* Ca3YTi4O12 (space group Im-3m): r2SCAN+rVV10 plasma frequency along a 2.59 eV, plasma frequency along b 2.59 eV, plasma frequency along c 2.59 eV, highest plasma frequency of any direction 2.59 eV